Calculated properties

[r2SCAN] AgZn2F6 [No. 14]: total magnetic moment per atom = 0.0 μB/atom
[r2SCAN+rVV10] TaN (11-20) [P-62m] on top of Nb5Te4 (110): shortest interatomic distance across the interface = 2.12 angstrom
[r2SCAN+rVV10] Pnma IrSi(010) on Pnma NiSi(001): interfacial work of separation = 3.35 J/m², shortest interatomic distance across the interface = 2.27 angstrom, Φ(IrSi) − Φ(NiSi) = 0.344 eV
[HSE06] Na2LiCeI6 [No. 146]: computed band gap = 4.2 eV